Calculated properties

Q: What does DFT-r2SCAN give for BAlN2 (P3m1, no. 156)?
A: The unit-cell volume (Z = 1) is 32.87 Å³ and the volume per atom is 8.216 Å³.

Task: estimate the DFT-r2SCAN result for MgO (magnesia).
Answer: unit-cell volume 74.80 Å³ and number of formula units Z 4

Task: estimate the MACE-MPA-0 (machine-learned potential) result for VOs (Pm-3m, no. 221).
Answer: unit-cell volume 27.28 Å³ and number of formula units Z 1

Q: What does EAM (force field) give for FeCo2PdNi4 (P-4m2, no. 115)?
A: The unit-cell volume (8 atoms) is 92.99 Å³.

Task: estimate the PET-OMat-S (machine-learned potential) result for TiPtCuAl (F-43m).
Answer: unit-cell volume 232.8 Å³, number of atoms in the cell 16 and volume per atom 14.55 Å³

Q: What does r²SCAN+rVV10 give for Nb4O9I2 (C2/m, no. 12)?
A: The unit-cell volume (Z = 2) is 505.2 Å³ and the volume per atom is 16.84 Å³.

Task: estimate the DFT-PBEsol result for Li2La2Si2Ge (Cmc21, no. 36).
Answer: unit-cell volume 575.5 Å³, number of atoms in the cell 28 and volume per atom 20.55 Å³

Q: What does rVV10 give for BaSrGe4P4 (P2/m, no. 10)?
A: The unit-cell volume is 242.2 Å³ and the number of atoms in the cell is 10.